{"compound": "Fe3 Re1", "space_group": "P6₃/mmc", "method": "PET-OMat-S (machine-learned potential)", "volume of the unit cell (8 atoms) [Å³]": 91.63}
{"compound": "As1 Ga4 In4 P7", "space_group": "Pm", "method": "GGA-PBE", "unit cell volume (16 atoms) [Å³]": 382.3}
{"compound": "Mg2 Pd1 Zn3", "space_group": "R-3m", "method": "r²SCAN", "volume of the unit cell (hexagonal axes) [Å³]": 287.1, "number of atoms in the cell": 18, "volume per atom [Å³]": 15.95}
{"compound": "Cs2 Ge3 S8 Zn1", "space_group": "P2₁/c", "method": "r²SCAN", "remark": "it relaxed far from the starting structure", "volume of the unit cell [Å³]": 1613, "number of formula units Z": 4}
{"compound": "Cu2 In1 Sb2 Sn1", "space_group": "R3m", "method": "PET-OMat-S (machine-learned potential)", "remark": "doubtful: it relaxed to a cell whose proportions differ from the given one's by over 8%", "volume of the unit cell (hexagonal axes, Z = 3) [Å³]": 414.0, "volume per atom [Å³]": 23.00}
{"compound": "CsSrBr3", "space_group": "Cmcm", "method": "GGA-PBE", "cell volume V (Z = 4) [Å³]": 824.2}
{"compound": "In1 N2 Sc1", "space_group": "P2/m", "method": "r²SCAN", "conventional cell volume [Å³]": 443.8, "number of atoms in the cell": 32}
{"compound": "Ge1 O4 Zr1", "space_group": "Cmmm", "method": "rSCAN", "unit-cell volume (12 atoms) [Å³]": 133.6}
{"compound": "Cr3 Ga1 O1", "space_group": "Pm-3m", "method": "vdW-DF-cx", "cell volume (Z = 1) [Å³]": 54.82}
{"compound": "Ce1 I1 P1", "space_group": "C2/m", "method": "r2SCAN+rVV10", "unit-cell volume [Å³]": 394.2, "number of formula units Z": 4}
{"compound": "Au1 Pt1 Sc2", "space_group": "Pmc2₁", "method": "r²SCAN", "volume of the unit cell (8 atoms) [Å³]": 154.3}
{"compound": "Ruddlesden-Popper Ba₂ZrS₄", "method": "PBE+D3", "cell volume (Z = 2) [Å³]": 382.3}
{"compound": "B8 Mg3 Sc1", "space_group": "Fmmm", "method": "r²SCAN", "unit cell volume [Å³]": 465.1, "number of formula units Z": 4}
{"compound": "O3 Pb1 Zn2", "space_group": "Immm", "method": "GGA-PBEsol", "unit cell volume (Z = 2) [Å³]": 150.2}
{"compound": "O2 Sn1", "space_group": "Imm2", "method": "r²SCAN", "unit cell volume (Z = 6) [Å³]": 215.8}
{"compound": "Ta3NbMo2", "space_group": "P4/mmm", "method": "optB88-vdW", "volume of the unit cell [Å³]": 103.5, "number of atoms in the cell": 6, "volume per atom [Å³]": 17.26}